Simulation summary

Within r2SCAN with HSE06's shift, glassy Se55S30P15 (remark: a learned potential made the glass) is found to have a real part of the refractive index at 1550 nm of 2.410.

Within r2SCAN with HSE06's shift, glassy Te43Ge26Se24Ag7 (remark: a learned potential made the glass) is found to have a real part of the refractive index at 1550 nm of 4.236.

amorphous Si22Ge10Sb10Te58 was studied in r2SCAN with HSE06's shift (remark: a learned potential made the glass), where its real part of the refractive index at 1550 nm equals 3.598.

Within r2SCAN with HSE06's shift, amorphous Ge37In13Se50 (remark: a learned potential made the glass) is found to have a real part of the refractive index at 1550 nm of 3.883.

amorphous Sb27In15Se58 was studied in r2SCAN with HSE06's shift (remark: a learned potential made the glass), where its real part of the refractive index at 1550 nm equals 3.331.

Within r2SCAN with HSE06's shift, glassy Te60Si18Ga16As6 (remark: a learned potential made the glass) is found to have a real part of the refractive index at 1550 nm of 3.292.

Within r2SCAN with HSE06's shift, amorphous Ge20Ag18S62 (remark: a learned potential made the glass) is found to have a real part of the refractive index at 1550 nm of 2.403.

amorphous Si34Te66 was studied in r2SCAN with HSE06's shift (remark: a learned potential made the glass), where its real part of the refractive index at 1550 nm equals 2.931.

Within r2SCAN with HSE06's shift, glassy Te50Ge26As19Sn5 (remark: a learned potential made the glass) is found to have a real part of the refractive index at 1550 nm of 4.487.

Within r2SCAN with HSE06's shift, glassy Te53Sb37Ge10 (remark: a learned potential made the glass) is found to have a real part of the refractive index at 1550 nm of 5.113.

glassy Ge44S23Te22Se11 was studied in r2SCAN with HSE06's shift (remark: a learned potential made the glass), where its real part of the refractive index at 1550 nm equals 3.625.

glassy Te55Ge45 was studied in r2SCAN with HSE06's shift (remark: a learned potential made the glass), where its real part of the refractive index at 1550 nm equals 4.724.

glassy Te57Ge32Sb11 was studied in r2SCAN with HSE06's shift (remark: a learned potential made the glass), where its real part of the refractive index at 1550 nm equals 4.962.